Nb2MoSi6 [C222]; r²SCAN; density: 5.881 g/cm³; mean distance to the nearest neighbour: 2.551 Å; lattice constant a: 4.716 Å; lattice constant b: 8.251 Å; lattice constant c: 6.534 Å; mean distance from the Nb site to its 10 nearest neighbours: 2.682 Å
AlCoS3 [Pnma]; r²SCAN; density: 3.22 g/cm³; energy above competing phases: 60 meV/atom; cohesive energy: 4.26 eV/atom
P2S7Sn [P1]; r2SCAN+rVV10; density: 2.90 g/cm³; energy above competing phases: 5 meV/atom; cohesive energy: 3.54 eV/atom
GdV [Cmcm]; r²SCAN; density: 7.13 g/cm³; energy above competing phases: 57 meV/atom; cohesive energy: 4.29 eV/atom; states at Fermi level: 1.00 per eV per atom
As2O5 (diarsenic pentoxide) [P4_12_12]; r²SCAN; density: 4.44 g/cm³ [experiment: As2O5 (phase not stated): density = 4.32 g/cm³ (amorphous powder)]
Pd6Ag3Ge [C2/m]; r²SCAN; density: 10.98 g/cm³; energy above competing phases: 31 meV/atom; cohesive energy: 3.90 eV/atom; states at Fermi level: 0.41 per eV per atom
BeB2O4 [R-3]; r²SCAN; density: 3.16 g/cm³; cohesive energy: 6.64 eV/atom
Eu2H6Ru [Fm-3m]; r²SCAN; density: 6.57 g/cm³; energy above competing phases: -213 meV/atom; cohesive energy: 3.43 eV/atom
Cd4SnGe3N8 [P1]; r²SCAN; density: 6.80 g/cm³; cohesive energy: 3.64 eV/atom
AsBaNSn2 [Pc]; r²SCAN; density: 5.31 g/cm³; energy above competing phases: 141 meV/atom; cohesive energy: 3.67 eV/atom
DyNi2Ga [Pmma]; r²SCAN; density: 9.15 g/cm³; energy above competing phases: 4 meV/atom; states at Fermi level: 0.46 per eV per atom
Cu4MgO3 [P-1]; r²SCAN; density: 5.75 g/cm³; cohesive energy: 4.16 eV/atom
AlCrGe [P3_212]; r²SCAN; density: 5.71 g/cm³
cubic calcium titanium trioxide [Pm-3m]; GGA-PBEsol; density: 3.973 g/cm³; mean distance to the nearest neighbour: 2.081 Å; lattice constant a: 3.844 Å; shortest distance from Ti to another atom: 1.922 Å [experiment: a = 3.81 Å (perovskite (E2_1), indexed as cubic perovskite type); CaTiO3 (Pnma): density = 4.1 g/cm³ (293 K)]
Cu2GeSiO6 [Pmmn]; r2SCAN+U; density: 4.53 g/cm³; energy above competing phases: 30 meV/atom
O11Tc2Ti2 [R-3m]; r2SCAN+rVV10; density: 3.49 g/cm³; energy above competing phases: -2 meV/atom; cohesive energy: 5.82 eV/atom
CaSeO4 (calcium selenate) [C2/c]; r²SCAN; density: 4.60 g/cm³; energy above competing phases: 320 meV/atom; cohesive energy: 4.16 eV/atom [experiment: CaSeO4 (tetragonal, I41/a): density = 3.93 g/cm³]
Ga2O3Sn2 [P2/m]; r2SCAN+rVV10; density: 6.38 g/cm³; energy above competing phases: 75 meV/atom; cohesive energy: 4.54 eV/atom; states at Fermi level: 0.15 per eV per atom
Lu2IrGe2 [C2/m]; r²SCAN; density: 11.69 g/cm³; energy above competing phases: -6 meV/atom; cohesive energy: 5.68 eV/atom; states at Fermi level: 0.36 per eV per atom
Al3Hg2 [P-3m1]; r²SCAN; density: 7.665 g/cm³; mean distance to the nearest neighbour: 2.711 Å; lattice constant a: 4.314 Å; lattice constant c: 6.480 Å; mean distance from the Hg site to its 8 nearest neighbours: 2.877 Å
B2PuRe [Pnma]; r²SCAN; density: 14.8 g/cm³
Cd3HgS4 [Pmm2]; HSE; density: 5.384 g/cm³; mean distance to the nearest neighbour: 2.552 Å; lattice constant a: 4.175 Å; lattice constant b: 8.343 Å; lattice constant c: 5.897 Å; mean distance from the S site to its 4 nearest neighbours: 2.555 Å
amorphous Ge16Sb10As6S68; r2SCAN+rVV10 (remark: a learned potential made the glass); density: 2.978 g/cm³; Young's modulus: 14.005 GPa; mean coordination: 2.503; mean bond length: 2.289 Å; formation energy: -0.187 eV/atom
amorphous Ga55Zn45 oxide; r2SCAN+rVV10 (remark: a learned potential made the glass); density: 5.335 g/cm³; Young's modulus: 101.256 GPa; mean coordination of the cations: 4.378; mean bond length: 1.928 Å; formation energy: -1.826 eV/atom